According to r2SCAN meta-GGA, Hf2NbPb (space group P4_2/mmc) (remark: the magnetic order is undecided) has a net magnetic moment of 0.6 μB/formula unit.

According to r2SCAN meta-GGA, LaDyTi2O5S2 (space group I4mm) (remark: 4f moments left out) has a net magnetic moment of 0.00 μB/formula unit.

At the r2SCAN+rVV10 level, CsRbTe (space group Pnma) shows a net magnetic moment of 0.00 μB/formula unit.

According to r2SCAN+rVV10, rocksalt TlI has a net magnetic moment of 0.00 μB/formula unit.

At the r2SCAN meta-GGA level, MgZnP2 (space group P4/mmm) shows a net magnetic moment of 0.00 μB/formula unit.

At the r2SCAN meta-GGA level, LaMnPdSb2 (space group P4/nmm) (remark: another spin order may be lower) shows a net magnetic moment of 3.99 μB/formula unit.

At the DFT (PBEsol) level, Pu2SOF2 (space group I222) (remark: another spin order may be lower) shows a net magnetic moment of 10.00 μB/formula unit.

According to r2SCAN meta-GGA, Ba4Y2O7 (space group P2_1/c) has a net magnetic moment of 0.00 μB/formula unit.

At the r2SCAN meta-GGA level, MnPd2Al4 (space group C2/m) (remark: another spin order may be lower) shows a net magnetic moment of 3.6 μB/formula unit.

According to r2SCAN meta-GGA, B9C2N9 (space group P3m1) has a net magnetic moment of 0.00 μB/formula unit.

At the HSE06 hybrid DFT level, SrVFeP2 (space group I-4m2) (remark: doubtful; another spin order may be lower) shows a net magnetic moment of 1.00 μB/formula unit.

At the r2SCAN+rVV10 level, CsCuCdS2 (space group Cmme) shows a net magnetic moment of 0.00 μB/formula unit.

At the HSE06 hybrid DFT level, K2MgZnF6 (space group P4/mmm) shows a net magnetic moment of 0.00 μB/formula unit.

At the r2SCAN+rVV10 level, KBa3NpS6 (space group R-3c) shows a net magnetic moment of 0.00 μB/formula unit.

According to HSEsol, scacchite (MnCl2) (remark: not the ground state) has a net magnetic moment of 5.00 μB/formula unit.

According to r2SCAN meta-GGA, weberite (Na2MgAlF7) has a net magnetic moment of 0.00 μB/formula unit.

According to DFT (PBE), TiNbCo4 (space group Pmma) (remark: another spin order may be lower) has a net magnetic moment of 0.80 μB/formula unit.

At the r2SCAN+rVV10 level, Ta3C2Te2 (space group P-3m1) shows a net magnetic moment of 0.00 μB/formula unit.

At the PBE+D3 level, CoP (space group Pnma) shows a net magnetic moment of 0.00 μB/formula unit.

According to DFT (PBE), Gd4Pt3Sb2 (space group Amm2) has a net magnetic moment of 14.27 μB/formula unit.

According to r2SCAN meta-GGA, La2Mo6S9 (space group P-1) has a net magnetic moment of 0.00 μB/formula unit.

At the r2SCAN meta-GGA level, Fe2Ge (space group P-62m) shows a net magnetic moment of 4.45 μB/formula unit.

According to r2SCAN meta-GGA, Ag2Cu2O3 (space group I4_1/amd) has a net magnetic moment of 0.00 μB/formula unit.

At the r2SCAN+rVV10 level, Cs2PbC14Bi6 (space group Pm) shows a net magnetic moment of 0.00 μB/formula unit.

At the DFT (PBE) level, Li2IrSn (space group F-43m) shows a net magnetic moment of 0.00 μB/formula unit.

At the HSE06 hybrid DFT level, Ca2CoPt3 (space group C2/m) shows a net magnetic moment of 0.00 μB/formula unit.

According to HISS, HfNbCrN3 (space group C2/m) (remark: not the ground state) has a net magnetic moment of 2.02 μB/formula unit.

According to r2SCAN meta-GGA, Ag16Hg8CrSi7O32 (space group P1) has a net magnetic moment of 0.00 μB/formula unit.

According to HSE06+D3, ZrS2Cl2 (space group C2/m) has a net magnetic moment of 0.00 μB/formula unit.

According to r2SCAN meta-GGA, SrMn2H6 (space group P6/mmm) (remark: other calculations of this phase find no net moment) has a net magnetic moment of 7.23 μB/formula unit.

At the r2SCAN+rVV10 level, MgCd2TeO6 (space group P2_1/c) shows a net magnetic moment of 0.00 μB/formula unit.

According to r2SCAN meta-GGA, CaMg3Zn12S16 (space group I-43m) has a net magnetic moment of 0.00 μB/formula unit.